Computed values

- NdNiRu [#74], (011)-oriented surface: r2SCAN meta-GGA (remark: on (011), S next to Nd and Ni, H to Nd) Ea(H2S* dissociation, r2SCAN) 0.19 eV, TS energy for H2S bond scission calculated with the r2SCAN meta-GGA -1.009 eV